Computed values

When monoclinic LiAgF4 [C2/c] is calculated with DFT-r2SCAN, the energy above hull is 0.0 meV/atom, the cohesive energy is 3.22 eV/atom and the density is 4.41 g/cm³.
When hexagonal Rb3Al2H9 [P6_3/mmc] is calculated with DFT-r2SCAN, the energy above hull is 0.0 meV/atom, the cohesive energy is 2.49 eV/atom and the density is 2.41 g/cm³.
We ran DFT-r2SCAN on cubic ReTeS [F-43m] and found that its energy above hull is 0.0 meV/atom, its cohesive energy is 4.70 eV/atom, its density is 8.82 g/cm³ and its formation energy with spin-orbit coupling is -0.405 eV/atom.
When monoclinic LaTeO4F [C2/m] is calculated with DFT-r2SCAN, the energy above hull is 114 meV/atom, the cohesive energy is 4.91 eV/atom, the density is 4.46 g/cm³ and the formation energy with spin-orbit coupling is -2.266 eV/atom.
When rhombohedral nickel phosphorus trisulfide [R-3] is calculated with r2SCAN+rVV10, the energy above hull is 0.0 meV/atom, the cohesive energy is 3.96 eV/atom and the density is 3.33 g/cm³.
When trigonal NaTl3Be2Cl8 [P-3m1] is calculated with r2SCAN+rVV10, the energy above hull is 21 meV/atom, the cohesive energy is 3.47 eV/atom, the density is 4.47 g/cm³ and the formation energy with spin-orbit coupling is -1.538 eV/atom.
When orthorhombic Cu2GaF6 [Pnnm] is calculated with DFT-r2SCAN, the energy above hull is 73 meV/atom, the cohesive energy is 3.90 eV/atom and the density is 4.55 g/cm³.
We ran r2SCAN+rVV10 on triclinic C28H28CuN2O8 [P-1] and found that its energy above hull is 183 meV/atom, its cohesive energy is 5.02 eV/atom and its density is 1.58 g/cm³.
We ran r2SCAN+rVV10 on monoclinic FrCu2Cl6 [C2/m] and found that its energy above hull is 10 meV/atom, its density is 4.08 g/cm³ and its formation energy with spin-orbit coupling is -1.089 eV/atom.
We ran DFT-r2SCAN on trigonal CaBiSbO6 [P-31c] and found that its energy above hull is 40 meV/atom, its cohesive energy is 4.43 eV/atom, its density is 6.13 g/cm³ and its formation energy with spin-orbit coupling is -1.715 eV/atom.
We ran DFT-r2SCAN on trigonal AcScPuO6 [P-31c] and found that its energy above hull is 41 meV/atom, its cohesive energy is 6.41 eV/atom, its density is 7.22 g/cm³ and its formation energy with spin-orbit coupling is -3.357 eV/atom.
When LiRh(SO4)2 [C2/m] is calculated with DFT-r2SCAN, the energy above hull is 0.0 meV/atom, the cohesive energy is 4.43 eV/atom and the density is 3.79 g/cm³.
When Ba3CaAm2O9 [P-3m1] is calculated with DFT-r2SCAN, the energy above hull is 0.0 meV/atom, the cohesive energy is 5.52 eV/atom, the density is 7.37 g/cm³ and the formation energy with spin-orbit coupling is -3.048 eV/atom.
When C16H16NO2Ru [P-1] is calculated with r2SCAN+rVV10, the energy above hull is 169 meV/atom, the cohesive energy is 5.07 eV/atom and the density is 1.77 g/cm³.
When orthorhombic Ba6TeSe4 [Cmcm] is calculated with r2SCAN+rVV10, the energy above hull is 46 meV/atom, the cohesive energy is 4.50 eV/atom, the density is 4.93 g/cm³ and the formation energy with spin-orbit coupling is -2.079 eV/atom.
We ran DFT-r2SCAN on trigonal Cs3K(SeO3)2 [P-3m1] and found that its energy above hull is 0.0 meV/atom, its cohesive energy is 3.69 eV/atom and its density is 4.11 g/cm³.
We ran r2SCAN+rVV10 on layered double perovskite Cs4CdSb2Cl12 and found that its energy above hull is 0.0 meV/atom, its cohesive energy is 3.11 eV/atom, its density is 3.66 g/cm³ and its formation energy with spin-orbit coupling is -1.753 eV/atom.
When cubic Fr2NaMoF6 [Fm-3m] is calculated with r2SCAN+U, the energy above hull is 0.0 meV/atom, the density is 6.23 g/cm³ and the formation energy with spin-orbit coupling is -2.982 eV/atom.
When KAsBr3 [C2/m] is calculated with r2SCAN+rVV10, the energy above hull is 83 meV/atom, the cohesive energy is 2.67 eV/atom and the density is 3.11 g/cm³.
We ran r2SCAN+rVV10 on rhombohedral Tl3HfSb3Se8 [R-3m] and found that its energy above hull is 14 meV/atom, its cohesive energy is 3.52 eV/atom, its density is 6.79 g/cm³ and its formation energy with spin-orbit coupling is -0.574 eV/atom.
We ran DFT-r2SCAN on monoclinic PZT 50/50 [Cm] and found that its energy above hull is 29 meV/atom, its cohesive energy is 5.92 eV/atom, its density is 7.81 g/cm³ and its formation energy with spin-orbit coupling is -2.552 eV/atom.
We ran r2SCAN+rVV10 on wurtzite magnesium selenide and found that its energy above hull is 19 meV/atom, its cohesive energy is 3.71 eV/atom and its density is 3.29 g/cm³. In experiments on MgSe (phase not stated), the cohesive energy is 662 kJ/mol (heats of formation) and the density is 4.21 g/cm³.
We ran r2SCAN+U on huntite-type TbCr3(BO3)4 (remark: 4f levels left out) and found that its energy above hull is 12 meV/atom, its density is 4.70 g/cm³ and its net moment without 4f moments is 9 μB per formula unit.
We ran r2SCAN+rVV10 on orthorhombic PbSmCuSe3 [Cmcm] (remark: 4f levels left out) and found that its energy above hull is 14 meV/atom, its density is 7.43 g/cm³ and its formation energy with spin-orbit coupling is -1.149 eV/atom.